Simulation summary

K₂AgEuCl₆ (R3̄m, rhombohedral); HSE06; calculated band gap 1.12 eV
zinc metasilicate ilmenite, +1% (101̄0) biaxial strain; SG4; calculated band gap 3.65 eV
HgZn₄SeTe₄ (Cm, monoclinic), at 1.5 gigapascals; PBEsol; calculated band gap 0.52 eV
CuMgSbO₄ (Imma, orthorhombic); HSE06; calculated band gap 0.69 eV
HfTaSi (I4/mmm), (001) surface, 21.7 Å film; HSE06; calculated band gap 0.00 eV
Cs2NiCl5 (P4/mmm); PBEsol+DMFT; calculated band gap 0.00 eV
MgRu₂O₆ (Pbcn, orthorhombic); HSE06; calculated band gap 1.69 eV
Cs₂ErInBr₆ (P2₁/c, monoclinic); HSE06 (remark: 4f levels left out); calculated band gap 3.78 eV
Rb₃O₄F (I4/mmm, tetragonal); r²SCAN; calculated band gap 0.00 eV
NiCu₃(1 1 0) (P4/mmm, tetragonal), d_slab = 7.1 Å; HISS; calculated band gap 0.00 eV [lab value: bulk Cu0.75Ni0.25 (alloy, Fm-3m): band gap 0 eV (metallic, no gap)]
Na2CrCl6 (P21/c); r²SCAN+U; calculated band gap 0.22 eV
NiPt₂Ge₂ (P4/mbm, tetragonal), at 5 gigapascals; GAM (remark: doubtful: it relaxed to a cell whose proportions differ from the given one's by over 8%); calculated band gap 0.00 eV
Sn₃Ge₄C (P3m1, trigonal); HSE03; calculated band gap 0.00 eV
KTiSn₂Cl₈ (P2/m, monoclinic); r²SCAN+U+rVV10; calculated band gap 1.69 eV
La₃AcAl₄O₁₂ (I4/mmm, tetragonal); HSE06; calculated band gap 5.04 eV
Sc2O2S (P-3m1); DSH; calculated band gap 3.87 eV
KLa2AuO4 (P-3m1); HSE06; calculated band gap 4.04 eV
Nd₂Ni₂GeSi (P6̄m2, hexagonal); HISS; calculated band gap 0.00 eV
TiMoTe₄ (P6̄m2, hexagonal); rMS-RPBEl; calculated band gap 0.00 eV
CrTiVSe₄ (Cm, monoclinic); HSE06; calculated band gap 1.18 eV
La(SeO3)2 (P21/c); HSE06; calculated band gap 1.53 eV
Cr3MnAl2 (P4mm); PBEsol; calculated band gap 0.00 eV
SrPd8Zn4 (I4/mmm); r²SCAN; calculated band gap 0.00 eV
VTaNbC₃ (P3̄m1, trigonal), lattice parameters set to TiTaNbC₃ values; HSE06; calculated band gap 0.00 eV
Ga₃SiCN₃ (Pm, monoclinic); r²SCAN; calculated band gap 3.04 eV
Sc₂GeP (Cmcm, orthorhombic); HSE06; calculated band gap 0.00 eV
NaCu7Ti2Se8 (P-4m2); r²SCAN; calculated band gap 1.47 eV
NaOsF₆ (C2, monoclinic); PBEsol; calculated band gap 1.19 eV
K₃AgMgCl₆ (R3̄m, rhombohedral); r²SCAN+rVV10; calculated band gap 3.83 eV
Sc2S3 (R-3c); r²SCAN; calculated band gap 1.91 eV [lab value: Sc2S3 (Fddd): band gap 2.8 eV]
ZrFeRhGa (F4̄3m, cubic), +1.5% (001) biaxial strain; HSE06 (remark: doubtful); calculated band gap 0.72 eV
LaLuSi₂O₇ (C2, monoclinic), lattice parameters set to YLuSi₂O₇ values; HSE06; calculated band gap 6.64 eV